First-principles data

With r²SCAN, we obtain for a titanium-for-silicon substitution complexed with a magnesium-for-silicon substitution in β-trisilicon tetranitride a lowest calculated energy vs. the NN pair (charge -2, separation 3.89 Å) of -0.14 eV.

With r²SCAN, we obtain for a substitutional tellurium dopant complexed with a substitutional platinum dopant in elemental silicon (Si) a lowest calculated energy vs. the NN pair (charge 0, separation 3.85 Å) of 0.51 eV, a lowest calculated energy vs. the NN pair (charge 0, separation 4.52 Å) of 0.82 eV and a lowest calculated energy vs. the NN pair (charge 0, separation 5.45 Å) of 1.00 eV.